Co1 Cu2 O5 Si1 (C2/c) by r2SCAN+U → E<sub>form</sub> -1.46 eV atom⁻¹
Ag14 Ge1 Zn1 (Amm2) by r²SCAN → E<sub>form</sub> 0.04 eV atom⁻¹
Ti8LiPdZn2 (I4/mmm) by PBEsol → E<sub>form</sub> -0.17 eV atom⁻¹
LaRuZn (P21/c) by r²SCAN → E<sub>form</sub> -0.28 eV atom⁻¹
Cu2 Mg1 Y1 (Fm-3m) by r²SCAN → E<sub>form</sub> -0.17 eV atom⁻¹
C7H3F2As (P21/m) by rVV10 → E<sub>form</sub> -0.16 eV atom⁻¹
C7H13CoN6 (P21/m) by r2SCAN+rVV10 → E<sub>form</sub> -0.10 eV atom⁻¹
Zr2RuVN4 (P3m1) by MACE-MPA-0 (machine-learned potential) → E<sub>form</sub> -0.86 eV atom⁻¹